With r²SCAN with HSE06 band edges, we obtain for O substituting for F in Cs$_2$LiAl$_3$F$_{12}$ (cesium lithium aluminum fluoride) (R$\bar{3}$m) (Wyck. 18h, x/a = 0.13, y/b = 0.87, z/c = 0.18, allowed chemical potentials that minimize the defect's E$_f$) a formation energy with Fermi level at valence band top (charge -1) of 5.74 eV.